compound & space group & case & method & remark & result \\
\hline
hexagonal Sn$_{5}$Ir$_{6}$B$_{2}$ & P$\bar{6}$2m, no. 189 & electrons as charge carriers & HSE06 + spin-orbit coupling & - & thermopower S with 1e+18 carriers/cm³ at 900 K 6 μV K⁻¹; thermopower S with 1e+19 carriers/cm³ at 900 K 6 μV K⁻¹; thermopower S with 1e+20 carriers/cm³ at 900 K 5 μV K⁻¹; thermopower S with 1e+21 carriers/cm³ at 900 K 0 μV K⁻¹ \\
tetragonal Ba$_{2}$OSe & P4/nmm, no. 129 & electrons as charge carriers & r2SCAN + spin-orbit coupling & - & thermopower S with 1e+18 carriers/cm³ at 900 K -554 μV K⁻¹; thermopower S with 1e+19 carriers/cm³ at 900 K -357 μV K⁻¹; thermopower S with 1e+20 carriers/cm³ at 900 K -172 μV K⁻¹ \\
cubic HfCa$_{6}$S$_{8}$ & Fm$\bar{3}$m, no. 225 & electrons as charge carriers & r2SCAN + spin-orbit coupling & - & thermopower S with 1e+18 carriers/cm³ at 900 K -684 μV K⁻¹; thermopower S with 1e+19 carriers/cm³ at 900 K -486 μV K⁻¹; thermopower S with 1e+20 carriers/cm³ at 900 K -292 μV K⁻¹; thermopower S with 1e+21 carriers/cm³ at 900 K -120 μV K⁻¹ \\
ilmenite-type zinc metasilicate & - & p-type carriers & r2SCAN + spin-orbit coupling & - & thermopower S with 1e+18 carriers/cm³ at 900 K 919 μV K⁻¹; thermopower S with 1e+19 carriers/cm³ at 900 K 721 μV K⁻¹; thermopower S with 1e+20 carriers/cm³ at 900 K 522 μV K⁻¹; thermopower S with 1e+21 carriers/cm³ at 900 K 324 μV K⁻¹ \\
NaCdSb & Pnma & electrons & HSE06 + spin-orbit coupling & - & thermopower S with 1e+18 carriers/cm³ at 900 K -251 μV K⁻¹; thermopower S with 1e+19 carriers/cm³ at 900 K -325 μV K⁻¹; thermopower S with 1e+20 carriers/cm³ at 900 K -186 μV K⁻¹; thermopower S with 1e+21 carriers/cm³ at 900 K -92 μV K⁻¹ \\
CaCd2P2 & P-3m1 & electrons & r2SCAN + spin-orbit coupling & - & thermopower S with 1e+18 carriers/cm³ at 900 K -622 μV K⁻¹; thermopower S with 1e+19 carriers/cm³ at 900 K -428 μV K⁻¹; thermopower S with 1e+20 carriers/cm³ at 900 K -257 μV K⁻¹; thermopower S with 1e+21 carriers/cm³ at 900 K -122 μV K⁻¹ \\
orthorhombic KNOF$_{2}$ & Pnma, no. 62 & electrons as charge carriers & r2SCAN + spin-orbit coupling & The electrons are so heavy that they may hop rather than move in bands, which the calculation assumes & thermopower S with 1e+18 carriers/cm³ at 900 K -841 μV K⁻¹; thermopower S with 1e+19 carriers/cm³ at 900 K -643 μV K⁻¹; thermopower S with 1e+20 carriers/cm³ at 900 K -444 μV K⁻¹; thermopower S with 1e+21 carriers/cm³ at 900 K -246 μV K⁻¹ \\
tetragonal ReLiO$_{2}$F$_{4}$ & P$\bar{4}$2$_{1}$m, no. 113 & electrons as charge carriers & HSE06 + spin-orbit coupling & The electrons are so heavy that they may hop rather than move in bands, which the calculation assumes & thermopower S with 1e+18 carriers/cm³ at 900 K -875 μV K⁻¹; thermopower S with 1e+19 carriers/cm³ at 900 K -676 μV K⁻¹; thermopower S with 1e+20 carriers/cm³ at 900 K -478 μV K⁻¹; thermopower S with 1e+21 carriers/cm³ at 900 K -277 μV K⁻¹ \\
SrTiO3 & P4mm & electrons & r2SCAN + spin-orbit coupling & - & thermopower S with 1e+18 carriers/cm³ at 900 K -742 μV K⁻¹; thermopower S with 1e+19 carriers/cm³ at 900 K -544 μV K⁻¹; thermopower S with 1e+20 carriers/cm³ at 900 K -350 μV K⁻¹; thermopower S with 1e+21 carriers/cm³ at 900 K -175 μV K⁻¹ \\
monoclinic Na$_{2}$CN$_{2}$ (disodium cyanamide) & C2/m, no. 12 & p-type carriers & HSE06 + spin-orbit coupling & - & thermopower S with 1e+18 carriers/cm³ at 900 K 893 μV K⁻¹; thermopower S with 1e+19 carriers/cm³ at 900 K 695 μV K⁻¹; thermopower S with 1e+20 carriers/cm³ at 900 K 497 μV K⁻¹; thermopower S with 1e+21 carriers/cm³ at 900 K 300 μV K⁻¹ \\
monoclinic LaAsP$_{4}$ & P2$_{1}$/m, no. 11 & electrons as charge carriers & r2SCAN + spin-orbit coupling & The undoped crystal's own electrons and holes change the coefficient by 10 μV/K or more up to 10¹⁹ per cm³ at 600 K and up to 10²⁰ at 900 K, and the second set's often at heavier doping and lower temperature too. Those values hang on the gap, and on giving electrons and holes the same relaxation time. r2SCAN usually makes a gap too narrow. HSE06 gives these bands a gap of 0.63 eV & thermopower S with 1e+18 carriers/cm³ at 900 K -94 μV K⁻¹; thermopower S with 1e+19 carriers/cm³ at 900 K -129 μV K⁻¹; thermopower S with 1e+20 carriers/cm³ at 900 K -170 μV K⁻¹; thermopower S with 1e+21 carriers/cm³ at 900 K -63 μV K⁻¹ \\
tetragonal In$_{4}$GeS$_{3}$ & I4/mmm, no. 139 & p-type carriers & HSE06 + spin-orbit coupling & - & thermopower S with 1e+18 carriers/cm³ at 900 K -8 μV K⁻¹; thermopower S with 1e+19 carriers/cm³ at 900 K -8 μV K⁻¹; thermopower S with 1e+20 carriers/cm³ at 900 K -8 μV K⁻¹; thermopower S with 1e+21 carriers/cm³ at 900 K -10 μV K⁻¹ \\
Heusler InAg$_{2}$Li & - & p-type carriers & r2SCAN + spin-orbit coupling & The undoped crystal's own electrons and holes change the coefficient by 10 μV/K or more up to 10²¹ per cm³ at 300 K, up to 10²¹ at 600 K and up to 10²¹ at 900 K, and the second set's often at heavier doping and lower temperature too. Those values hang on the overlap, and on giving electrons and holes the same relaxation time. r2SCAN can close a real gap & thermopower S with 1e+18 carriers/cm³ at 900 K 1 μV K⁻¹; thermopower S with 1e+19 carriers/cm³ at 900 K 1 μV K⁻¹; thermopower S with 1e+20 carriers/cm³ at 900 K 1 μV K⁻¹; thermopower S with 1e+21 carriers/cm³ at 900 K 0 μV K⁻¹ \\
monoclinic NaZnSO$_{4}$F & C2/c, no. 15 & electrons as charge carriers & r2SCAN + spin-orbit coupling & - & thermopower S with 1e+18 carriers/cm³ at 900 K -550 μV K⁻¹; thermopower S with 1e+19 carriers/cm³ at 900 K -353 μV K⁻¹; thermopower S with 1e+20 carriers/cm³ at 900 K -169 μV K⁻¹ \\
GaSiTe3 & P-31m & electrons & HSE06 + spin-orbit coupling & - & thermopower S with 1e+18 carriers/cm³ at 900 K -120 μV K⁻¹; thermopower S with 1e+19 carriers/cm³ at 900 K -271 μV K⁻¹; thermopower S with 1e+20 carriers/cm³ at 900 K -232 μV K⁻¹; thermopower S with 1e+21 carriers/cm³ at 900 K -80 μV K⁻¹ \\
rhombohedral CsIO$_{3}$ (cesium iodate) & R3m, no. 160 & p-type carriers & r2SCAN + spin-orbit coupling & - & thermopower S with 1e+18 carriers/cm³ at 900 K 685 μV K⁻¹; thermopower S with 1e+19 carriers/cm³ at 900 K 487 μV K⁻¹; thermopower S with 1e+20 carriers/cm³ at 900 K 294 μV K⁻¹; thermopower S with 1e+21 carriers/cm³ at 900 K 133 μV K⁻¹ \\